Calculated properties

La3Mg2Bi6 in C2/m, no. 12 by r²SCAN+rVV10 => number of electrons in occupied 5d states per La atom 2.0, number of electrons in occupied 4f states per La atom 0.2, occupied La 4f band centre relative to E_F -1.54 eV, number of electrons in occupied 6s states per Bi atom 1.7, occupied Bi 6s band centre relative to E_F -10.90 eV, number of electrons in occupied 6p states per Bi atom 3.7
Y2InGa9 in P4/mmm by DFT (r2SCAN) => number of electrons in occupied 4d states per Y atom 2.4, occupied Y 4d band centre relative to E_F -2.74 eV, number of electrons in occupied 5s states per In atom 1.1, occupied In 5s band centre relative to E_F -4.68 eV, number of electrons in occupied 5p states per In atom 1.7, occupied In 5p band centre relative to E_F -4.98 eV